First-principles data

Within SCAN, Cd4SSe2Te (space group Amm2) (remark: doubtful: it includes the strain energy of another functional's geometry) is found to have an E_form of -0.63 eV atom⁻¹.